Simulation summary

Formula, Symmetry, System, Theory, Remark, Result
monoclinic Cr2Eu2O7, "C2/m, No. 12", 151Eu Mössbauer spectrum, r2SCAN meta-GGA, -, isomer shift against EuF3 (Eu) -4.2 mm/s
Bi in place of Si at the interface of MoSi2(110) on Si(111), -, 1.95×10¹⁴ per cm², HSE06 hybrid DFT, a lone dopant may differ; an idealized interface; the same calculation in r2SCAN failed its lab check, electron barrier 0.28 eV; hole barrier 0.87 eV
orthorhombic Be2CdSe3, "Fdd2, No. 43", "Cd-on-Se antisite defect (Cd_{Se}), site 16b, x/a = 0.03, y/b = 0.42, z/c = 0.62", HSE06 hybrid DFT, -, transition level above valence band (-1/-2) 3.30 eV; transition level below conduction band (-1/-2) 0.04 eV
rhombohedral ordered Ga0.25Al1.75O3, "R-3, No. 148", "Mg at the Al position (Mg_{Al}), Wyckoff site 18f, x = 0.0, y = 0.5, z = 0.15", HSE06 hybrid DFT, further charges may be stable, transition level above valence band (+1/0) 0.55 eV; transition level below conduction band (+1/0) 6.90 eV; transition level above valence band (0/-1) 0.75 eV; transition level below conduction band (0/-1) 6.70 eV
rhombohedral Ga5N2P3, "R3m, No. 160", -, PET-MAD-S 1.6 (machine-learned potential), -, volume 16.5 Å³ per atom
orthorhombic GaCuLa2Se5, "Cmc21, No. 36", H interstitial (H_{i}), HSE06 hybrid DFT, -, transition level above valence band (+1/-1) 1.26 eV; transition level below conduction band (+1/-1) 0.14 eV
cubic Zn3Zr3N, "Fd-3m, No. 227", at T = 300 K, r2SCAN meta-GGA, -, frequency below which heat is carried (50%) 63 cm-1; frequency below which heat is carried (90%) 142 cm-1
cubic Pd3Th3Sb4, "I-43d, No. 220", (211) slab, r2SCAN meta-GGA, may be polar, surface energy 1.27 J/m²